{"formula": "Tl2UCl6", "sg": "C2/m", "xc": "r²SCAN+U shifted to the HSE06 gap", "direct-transition absorption onset at α = 1 × 10⁴ cm⁻¹ [eV]": 4.67, "calculated absorption edge offset above E_g [eV]": 1.48, "direct-transition absorption onset at α = 10 × 10⁴ cm⁻¹ [eV]": 5.16, "direct absorption coefficient at 589 nm [per μm]": 0.00, "ideal solar cell efficiency for a 0.5 μm thick absorber with direct absorption only [%]": 0.4}
{"formula": "C4H2ClF6N3O", "sg": "#2", "xc": "r²SCAN+rVV10 shifted to the HSE06 gap", "direct-transition absorption onset at α = 1 × 10⁴ cm⁻¹ [eV]": 4.46, "calculated absorption edge offset above E_g [eV]": 0.00, "direct-transition absorption onset at α = 10 × 10⁴ cm⁻¹ [eV]": 4.46, "direct absorption coefficient at 589 nm [per μm]": 0.00, "ideal solar cell efficiency for a 0.5 μm thick absorber with direct absorption only [%]": 0.0}